Li2HfI6 (R-3) / r2SCAN+D3(BJ) / lowest zone-center optical phonon frequency (negative if imaginary): 51.69 cm^-1
InGaO3 II, under uniaxial strain of -0.75% in the [11-20] direction / r2SCAN+D4 / lowest zone-center optical phonon frequency (negative if imaginary): 86.62 cm^-1 / one-third of the trace of the high-frequency dielectric tensor: 4.064 / zero-frequency electronic refractive index (directional average): 2.016
CaZnP (C2/m), +2% uniaxial strain along [010] / r²SCAN / lowest zone-center optical phonon frequency (negative if imaginary): 120.7 cm^-1
HfZr2Al (P4/mmm) / rVV10 / lowest zone-center optical phonon frequency (negative if imaginary): 142.1 cm^-1
SrCuAsF (P4/nmm), shear strain of +2.25% between the [100] and [001] directions / HSE06 / lowest zone-center optical phonon frequency (negative if imaginary): 63.37 cm^-1
Lu4CS2 (Cmmm) / PBEsol / lowest zone-center optical phonon frequency (negative if imaginary): 90.10 cm^-1 / electron-phonon coupling constant λ: 0.253 / electronic MFP λe (T = 300 K): 8.754 nm